Computed values

Task: estimate the optB88-vdW result for Pt12HfIn7 [P-6m2] (close pair) (remark: doubtful: it includes the strain energy of another functional's geometry).
Answer: defect–defect interaction energy (negative if attractive) -0.392 eV

Q: What does MACE-MPA-0 (machine-learned potential) give for Au₅PtNi₃Sc₉ [Cm] (far pair)?
A: The defect–defect interaction energy (negative if attractive) is -0.135 eV.

Task: estimate the LDA result for GaPt₁₀Ir₂Mn₃ [P4mm] (middle pair) (remark: doubtful: it includes the strain energy of another functional's geometry).
Answer: defect–defect interaction energy (negative if attractive) 0.122 eV